Computed values

Calculations on AgCu4O12P3 in C2/c with HSE06 hybrid DFT yield a sizes of the largest moments within atomic spheres (Cu) of 0.80 μB. Calculations on Na2ZrSb2Se6 in C2/m with r²SCAN+rVV10 yield a distance to the next valence band of 1.04 eV. With PET-OMat-S (machine-learned potential), we obtain for Sr2Ru2NiIrAs4 in C222 (-3.6% biaxial strain in the (010) plane, other dimensions held) a lowest optical phonon at the zone centre (negative if imaginary) of -28.48 cm⁻¹. With r2SCAN meta-GGA, we obtain for Au2InLa3 in P4/mmm an electrons per atom (filled shells, La 5d) of 2.2, a band centre from the Fermi level (filled shells, La 5d) of -2.21 eV, an electrons per atom (filled shells, La 4f) of 0.2, a band centre from the Fermi level (filled shells, La 4f) of -1.74 eV, an electrons per atom (filled shells, Au 5d) of 9.6 and a band centre from the Fermi level (filled shells, Au 5d) of -4.88 eV.